HgCdTe2 [P-4m2, No. 115] was studied in r2SCAN+rVV10, where its E_hull equals 5 meV/atom, its E_coh per atom equals 2.10 eV per atom, its ρ_calc equals 6.80 g/cm³ and its ΔE_f with SOC equals -0.338 eV per atom.
Within r²SCAN, TaIrSi [F-43m, No. 216] is found to have an E_hull of 45 meV/atom, an E_coh per atom of 7.42 eV per atom, a ρ_calc of 12.86 g/cm³ and a ΔE_f with SOC of -0.842 eV per atom.
CuMgP2O7 [C2, No. 5] was studied in r²SCAN, where its E_hull equals 22 meV/atom, its E_coh per atom equals 5.21 eV per atom and its ρ_calc equals 3.69 g/cm³.
C8H12N2O8Zn [P2_1/c, No. 14] was studied in r2SCAN+rVV10, where its E_hull equals 201 meV/atom, its E_coh per atom equals 4.63 eV per atom and its ρ_calc equals 1.96 g/cm³.
SrCa2Bi2 [P-3m1, No. 164] was studied in r2SCAN+rVV10, where its E_hull equals 0.0 meV/atom, its E_coh per atom equals 3.38 eV per atom, its ρ_calc equals 5.18 g/cm³ and its ΔE_f with SOC equals -1.065 eV per atom.
Within r²SCAN, Dy3ONS2 [C2/m, No. 12] (remark: 4f levels left out) is found to have an E_hull of 7 meV/atom and a ρ_calc of 7.15 g/cm³.
KAgUSe3 [Cmcm, No. 63] was studied in r2SCAN+rVV10, where its E_hull equals 0.0 meV/atom, its E_coh per atom equals 4.30 eV per atom and its ρ_calc equals 6.33 g/cm³.
Mn(SO4)F [P-1, No. 2] was studied in r2SCAN+U, where its E_hull equals 0.0 meV/atom and its ρ_calc equals 3.29 g/cm³.
hexagonal Ho2O3 was studied in r²SCAN (remark: 4f levels left out), where its E_hull equals 52 meV/atom and its ρ_calc equals 9.51 g/cm³. As measured, Ho2O3 (cubic, Ia-3) has a density of 8.36 g/cm³.
Within r2SCAN+rVV10, C12H14Cl2N2O2 [C2/c, No. 15] is found to have an E_hull of 236 meV/atom, an E_coh per atom of 4.72 eV per atom and a ρ_calc of 1.53 g/cm³.
Within r²SCAN, Ca3Y2UN6 [C2/m] is found to have an E_hull of 0.0 meV/atom, an E_coh per atom of 5.73 eV per atom, a ρ_calc of 5.81 g/cm³ and a ΔE_f with SOC of -1.695 eV per atom.
Li4Cu3FeO8 [R-3m, No. 166] was studied in r2SCAN+U, where its E_hull equals 27 meV/atom and its ρ_calc equals 4.79 g/cm³.
Fr2Fe2Cl7 [Cm, No. 8] was studied in r2SCAN+U+rVV10, where its E_hull equals 103 meV/atom, its ρ_calc equals 3.48 g/cm³ and its ΔE_f with SOC equals -1.511 eV per atom.
Within r2SCAN+rVV10, BaSrAuAs [F-43m, No. 216] is found to have an E_hull of 44 meV/atom, an E_coh per atom of 3.86 eV per atom, a ρ_calc of 7.08 g/cm³ and a ΔE_f with SOC of -1.083 eV per atom.
Within r2SCAN+rVV10, Cd3Zn2TeSe4 [Imm2, No. 44] is found to have an E_hull of 29 meV/atom, an E_coh per atom of 2.76 eV per atom, a ρ_calc of 5.64 g/cm³ and a ΔE_f with SOC of -0.693 eV per atom.
Within r²SCAN, Mg9Si5 [R-3, No. 148] is found to have an E_hull of 69 meV/atom, an E_coh per atom of 2.89 eV per atom and a ρ_calc of 2.18 g/cm³.